Computed values

According to DFT-PBE, tetragonal HfCu in P4/nmm, no. 129 (spin-unpolarized) has a density of 11.77 g/cm³, a cohesive energy of 5.13 eV/atom and a states at Fermi level of 0.58 per eV per atom.
At the PET-OMAD-S (machine-learned potential) level, cubic Ti$_3$BPb in Pm$\bar{3}$m, no. 221 shows a shear modulus (Hill average) of 68.93 GPa, a Young's modulus (Hill average) of 174.3 GPa, an elastic constant C11 of 256.5 GPa, an elastic constant C12 of 56.96 GPa, an elastic constant C44 of 53.61 GPa and a Poisson's ratio (Hill average) of 0.265.
According to DFT-PBEsol, L10 TiGa in P4/mmm has a coherence length without defects of 4571 nm, a product of λ and the phonons' mean square energy of 193 meV², a London penetration depth without defects of 46 nm and a logarithmic mean energy of the phonons that couple of 20.2 meV.
At the DFT-r2SCAN level, CeIrPt2 in P4/mmm shows a volume of 17.4 Å³ per atom.